{"formula": "MgZnS2", "sg": "Pna21", "case": "temperature: 300", "xc": "r2SCAN", "maximum directional lattice thermal conductivity at 300 K from the Boltzmann transport equation with r2SCAN [W/(m K)]": 13.77, "average lattice thermal conductivity κ_L at 300 K without isotope scattering (Boltzmann transport equation, r2SCAN) [W/(m K)]": 13.02, "four-phonon contribution to the total scattering rate of heat-carrying phonons at 300 K (r2SCAN) [%]": 8.3, "phonon MFP at 50% of cumulative κ_L at 300 K from the Boltzmann transport equation with r2SCAN [nm]": 180.9, "κ_L along a at 300 K (BTE, r2SCAN) [W/(m K)]": 11.70, "lattice thermal cond. κ_latt ∥ b (T = 300 K, r2SCAN, Boltzmann eq.) [W/(m K)]": 12.34}
{"formula": "C8H24F6N7NiP", "sg": "P-1", "xc": "r2SCAN+rVV10", "energy above hull (E_hull) [meV atom⁻¹]": 182, "crystal binding energy relative to isolated atoms [eV atom⁻¹]": 4.10, "ρ_calc [g/cm^3]": 1.84}
{"formula": "Y3IrPd2Sn3", "sg": "P-62m", "xc": "r2SCAN", "asymmetry parameter of the electric field gradient at Y": 0.98, "electric field gradient (EFG) V_zz at palladium nuclei [×10²¹ V/m²]": 16.4, "asymmetry parameter of the electric field gradient at Pd": 0.00, "unsigned quadrupole coupling constant (QCC) of Pd [MHz]": 262, "Pd NQR frequency ν_NQR (highest line) [MHz]": 78.7}
{"formula": "ordered GaAs0.4Sb0.6", "sg": "R-3m, rhombohedral", "xc": "LDA", "remark": "doubtful: it includes the strain energy of another functional's geometry", "enthalpy of formation [eV atom⁻¹]": 0.00}